Crystal; Functional; Remark; Amorphous limit of thermal conductivity (Cahill–Pohl) at 300 K [W/mK]; High-temperature minimum thermal conductivity (Cahill model) [W/mK]; Longitudinal acoustic velocity [km/s]; Transverse sound velocity [km/s]
amorphous SiO2-CaO-ZrO2 (29 mol% CaO and 9 mol% ZrO2, balance SiO2); r²SCAN+rVV10; a learned potential made the glass; 0.98; 1.1; 5.54; 3.11
amorphous La61Si20Hf14Ta5 oxide; r²SCAN+rVV10; a learned potential made the glass; 0.78; 0.85; 4.58; 2.33
amorphous In2O3-Al2O3-SnO2-ZnO (29.4 mol% Al2O3, 18.5 mol% SnO2 and 13.4 mol% ZnO, balance In2O3); r²SCAN+rVV10; a learned potential made the glass; 1.0; 1.1; 5.42; 2.76
amorphous Si22Zr18Zn6Te54 oxide; r²SCAN+rVV10; a learned potential made the glass; 0.67; 0.71; 3.62; 2.07
amorphous Si92Mg8 oxynitride with 17% N; r²SCAN+rVV10; a learned potential made the glass; 1.2; 1.4; 6.56; 3.91
amorphous HfO2-TiO2-Al2O3 (32.6 mol% TiO2 and 12.4 mol% Al2O3, balance HfO2); r²SCAN+rVV10; a learned potential made the glass; 1.1; 1.2; 5.47; 2.85
amorphous Ta2O5-Bi2O3-Al2O3 (29 mol% Bi2O3 and 10 mol% Al2O3, balance Ta2O5); r²SCAN+rVV10; a learned potential made the glass; 0.68; 0.73; 3.66; 1.97
amorphous TiO2-Lu2O3-ZrO2 (25 mol% Lu2O3 and 15 mol% ZrO2, balance TiO2); r²SCAN+rVV10; a learned potential made the glass; 0.96; 1.1; 4.99; 2.65
amorphous Hf48Y26Al20Zr6 oxide; r²SCAN+rVV10; a learned potential made the glass; 0.97; 1.1; 5.09; 2.74
amorphous ZnO-SnO2-WO3 (34 mol% SnO2 and 13 mol% WO3, balance ZnO); r²SCAN+rVV10; a learned potential made the glass; 0.89; 0.98; 4.70; 2.42
amorphous Si0.91B0.09 (mass density 2.336 g cm⁻³); r²SCAN+rVV10; a learned potential made the glass; 1.1; 1.3; 7.93; 4.60
amorphous Zr0.83Hf0.17O2; r²SCAN+rVV10; a learned potential made the glass; 1.0; 1.2; 5.69; 3.00
amorphous C0.55H0.33Si0.12 (mass density 2.372 g cm⁻³); r²SCAN+rVV10; "a learned potential made the glass; the glass is under strong stress"; 1.9; 3.3; 10.5; 5.80
amorphous Ti0.85Ba0.1Zr0.05O1.9; r²SCAN+rVV10; a learned potential made the glass; 1.1; 1.3; 6.17; 3.16
amorphous In0.38Ga0.33Zn0.29O1.355; r²SCAN+rVV10; a learned potential made the glass; 0.95; 1.1; 5.15; 2.58
amorphous Zr0.41Hf0.37Ge0.22O2; r²SCAN+rVV10; a learned potential made the glass; 0.97; 1.1; 5.11; 2.73
amorphous As29Ge22Sb10Te39; r²SCAN+rVV10; "a learned potential made the glass; its conductivities tend to be high"; 0.29; 0.30; 2.50; 1.38
amorphous Ti81Hf11Bi8 oxide; r²SCAN+rVV10; a learned potential made the glass; 1.1; 1.3; 5.83; 3.09
amorphous Ga2O3-MgO (45 mol% MgO, balance Ga2O3); r²SCAN+rVV10; a learned potential made the glass; 1.1; 1.3; 5.87; 3.13
amorphous As40Se43Te17; r²SCAN+rVV10; "a learned potential made the glass; its conductivities tend to be high"; 0.25; 0.25; 2.15; 1.14
amorphous Si0.05C0.95 (mass density 2.289 g cm⁻³); r²SCAN+rVV10; a learned potential made the glass; 1.7; 3.1; 11.5; 6.53
amorphous As7S69Se24; r²SCAN+rVV10; "a learned potential made the glass; its conductivities tend to be high"; 0.28; 0.28; 2.29; 1.21
amorphous Ge32S38Te30; r²SCAN+rVV10; "a learned potential made the glass; its conductivities tend to be high"; 0.31; 0.32; 2.58; 1.46
amorphous SiO2-Al2O3 (31.6 mol% Al2O3, balance SiO2); r²SCAN+rVV10; a learned potential made the glass; 1.1; 1.3; 6.18; 3.62